crystal & space group & system & method & remark & result \\
\hline
orthorhombic ordered ZnS0.75Te0.25 & Amm2 & substitutional Sb on the Te site (Sb_Te), substituted fraction x = 1/4 & HSE06 & doubtful: a hybrid seldom loses a moment, so this one has probably kept a false state from its start & calculated largest energy gap near the Fermi level 0.724 eV; calculated occupied-unoccupied gap 0.000 eV; total spin magnetic moment of the cell 0.000 μ_B; largest local spin magnetic moment μ_spin 0.000 μ_B \\
tetragonal zinc indium aluminum telluride ZnInAlTe4 & I-4 & - & r2SCAN+rVV10 shifted to the HSE06 gap & - & refractive index n (λ → ∞) 2.84; high-frequency dielectric constant 8.09; n(589 nm) 3.29; Δn(λ → ∞) 0.067; birefringence (λ = 589 nm) 0.165; direct absorption onset at α = 1 μm⁻¹ 2.21 eV \\